DFT results

According to r²SCAN, Y<sub>5</sub>Pd<sub>4</sub>In (space group P4/mmm, no. 123) has an elastic modulus c<sub>11</sub> of 134 GPa, an elastic modulus c<sub>12</sub> of 63.9 GPa, an elastic modulus c<sub>13</sub> of 67.3 GPa, an elastic modulus c<sub>33</sub> of 125 GPa, an elastic modulus c<sub>44</sub> of 32.9 GPa and an elastic modulus c<sub>66</sub> of 31.6 GPa.

At the r2SCAN+rVV10 level, UBaCs2Se4 (space group P2/m) shows a uranium 5f band centre (filled states only, valence band top at zero) of -0.82 eV, a Se 4p orbital occupancy per atom of 4.9 and a selenium 4p band centre (filled states only, valence band top at zero) of -2.09 eV.

According to r2SCAN+rVV10, Ca<sub>2</sub>CuO<sub>2</sub>Br<sub>2</sub> (space group I4/mmm, no. 139) has a ΔE to next VB (same spin) of 0.70 eV.

According to r²SCAN, Ni<sub>3</sub>In<sub>2</sub>Bi<sub>5</sub> (space group C2/m, no. 12) has a calculated density of 9.81 g cm⁻³, a decomposition energy ΔE<sub>d</sub> (compound minus competing phases) of 27 meV/atom, a cohesive energy (E<sub>coh</sub>) of 3.08 eV/atom and an electronic density of states at the Fermi level N(E<sub>F</sub>) of 0.42 per eV per atom.

At the r²SCAN level, Ca<sub>3</sub>AlAs<sub>3</sub> (space group Pnma, no. 62) (calculated at 300 K) shows a median mean free path of heat-carrying phonons of 16 nm, a median phonon group velocity (heat-carrying modes) of 2.3 km/s and a median phonon lifetime (heat-carrying modes) of 6.7 ps.

At the r²SCAN level, LaPtTl (space group P-62m, no. 189) shows a N(E<sub>F</sub>) including spin-orbit coupling of 0.62 per eV per atom.

According to r²SCAN, Cs<sub>2</sub>Li<sub>2</sub>RhO<sub>4</sub> (space group Immm, no. 71) has a shortest Li–O bond length of 1.79 Å, a shortest Rh–O bond length of 1.99 Å and a shortest Cs–O bond length of 3.12 Å.

According to r²SCAN, ilmenite-type MgSnO3 (space group R-3) has a Fröhlich polaron constant α of conduction electrons of 1.36, an electron polaron binding energy of 108 meV, a polaron-renormalized electron effective mass of 0.41 mₑ, a hole Fröhlich coupling constant of 3.85 and a binding energy of the hole polaron of 316 meV.

According to r²SCAN, Cu<sub>4</sub>Al (space group P2<sub>1</sub>3, no. 198) has a shear modulus G of 56 GPa and a modulus of elasticity of 148 GPa.

At the r²SCAN level, U<sub>3</sub>Au<sub>3</sub>Sn<sub>4</sub> (space group I-43d, no. 220) shows a theoretical E<sub>gap</sub> of 0.00 eV. Experiment gives it a band gap of 0 eV (Y3Au3Sb4 type, a metal, no gap).

At the r²SCAN level, Ta<sub>2</sub>Ni<sub>4</sub>Zn<sub>3</sub> (space group P-3m1, no. 164) shows an absorption cross section per particle volume (C<sub>abs</sub>/V) for a small sphere immersed in water, 400 to 700 nm of 10 μm²/μm³ and an absorption cross section per particle volume (C<sub>abs</sub>/V) for a small sphere immersed in water, 700 to 1350 nm of 5.4 μm²/μm³.

At the HSE06 level, a N<sub>Te</sub> center in CdBeTe<sub>2</sub> (space group I-42d, no. 122) shows a trap level E<sub>t</sub> − E<sub>v</sub> (1−/0) of 0.06 eV and a trap depth E<sub>c</sub> − E<sub>t</sub> (1−/0) of 2.68 eV.

According to GGA-PBEsol, PbHg<sub>3</sub>Te<sub>4</sub> (space group P-43m, no. 215) has a modulus of rigidity (Hill average) of 4.11 GPa, a Young's modulus E in the Hill approximation of 11.89 GPa, a second-order elastic constant C<sub>11</sub> of 43.72 GPa, a second-order elastic constant C<sub>12</sub> of 33.57 GPa, a second-order elastic constant C<sub>44</sub> of 3.57 GPa and a Hill-averaged Poisson ratio of 0.446.

At the r²SCAN level, Cs<sub>2</sub>Hg<sub>3</sub>F<sub>8</sub> (space group C2/m, no. 12) shows an average electron effective mass of 0.70 mₑ.

According to r²SCAN, Remeika phase La<sub>3</sub>Rh<sub>4</sub>Sn<sub>13</sub> has a La 5d orbital occupancy per atom of 2.2, a DOS-weighted average of E − E<sub>F</sub> over occupied La 5d states of -2.92 eV, a La 4f orbital occupancy per atom of 0.2, a DOS-weighted average of E − E<sub>F</sub> over occupied La 4f states of -1.63 eV, a Rh 4d orbital occupancy per atom of 8.4 and a DOS-weighted average of E − E<sub>F</sub> over occupied Rh 4d states of -2.87 eV.

According to r2SCAN+rVV10, FrAgNpSe<sub>3</sub> (space group Cmcm, no. 63) has a main component V<sub>zz</sub> of the EFG tensor at Fr of 15.8 ×10²¹ V/m², an asymmetry parameter of the electric field gradient at Fr of 0.19, a main component V<sub>zz</sub> of the EFG tensor at Ag of -2.82 ×10²¹ V/m² and an asymmetry parameter of the electric field gradient at Ag of 0.54.

According to r²SCAN, LaRhAuAl<sub>2</sub> (space group P4/nmm, no. 129) has an unscreened intraband plasma energy of 3.82 eV, a lowest principal unscreened plasma frequency of 3.18 eV, a lowest bulk plasmon energy of 13.27 eV, a −ε<sub>1</sub>/ε<sub>2</sub> at 633 nm of 0.13, a solar absorptivity of the opaque material of 41 % and a light transmittance τ<sub>v</sub> of a 10 nm layer of 27 %.

According to r²SCAN, LaZnIn (space group P6<sub>3</sub>mc, no. 186) has a shear modulus G of 41.2 GPa, a modulus of elasticity of 101 GPa, a Poisson's ratio of 0.22, a calculated density of 6.85 g cm⁻³, a bulk modulus of 58.7 GPa and a universal anisotropic index of 0.36.

At the r2SCAN+SOC level, MoMnIr<sub>6</sub> (space group P4/mmm, no. 123) shows an orbital moment of Mn for c-axis magnetisation of 0.093 μB and a m<sub>orb</sub>(Mn) for M ∥ [110] of 0.056 μB.

At the r²SCAN level, Sr<sub>2</sub>Ir<sub>5</sub>B<sub>4</sub> (space group Fmmm, no. 69) shows a mean atoms-in-molecules (AIM) basin volume for Sr of 16.1 Å^3, a mean atoms-in-molecules (AIM) basin volume for Ir of 18.8 Å^3 and a mean atoms-in-molecules (AIM) basin volume for B of 8.2 Å^3.

According to r²SCAN, the (110) surface of LaSi2P6 (space group Cmc21) (ending in 2 P over LaSiP, from the bulk band edges) has a conduction band minimum below the vacuum level of 4.16 eV.

According to r²SCAN, La<sub>2</sub>ScHfAs<sub>4</sub> (space group P2/m, no. 10) has an interband contribution to ε<sub>2</sub> at 0.5 eV of 2.4, an interband contribution to ε<sub>2</sub> at 0.75 eV of 0.65, an interband contribution to ε<sub>2</sub> at 1 eV of 0.84, an interband contribution to ε<sub>2</sub> at 1.25 eV of 6.0, an interband contribution to ε<sub>2</sub> at 1.5 eV of 6.8 and an interband contribution to ε<sub>2</sub> at 2 eV of 11.

At the r2SCAN+rVV10 level, Rb2LiPSe4 (space group Fddd) shows an average electron effective mass of 2.40 mₑ.

According to HSE06, Tl4Sn5S12 (space group P-1) has a theoretical lowest direct bandgap of 2.15 eV, a theoretical band gap with SOC of 2.06 eV and a theoretical E<sub>g</sub>^dir (with SOC) of 2.13 eV. When it is measured, the band gap is 1.51 eV.